Simulation summary

According to VASP (PBEsol) with Borisov's relation, polycrystalline Cu containing 0.35% Zr (grain size 20 nm, Σ5(310) boundaries) has a Q_GB (host metal, covered boundary) of 1.60 eV, a solute retained in the grain interiors of 0.000 at%, an energy of segregation of -1.75 eV and a base-10 logarithm of the lifetime in hours of 4.62.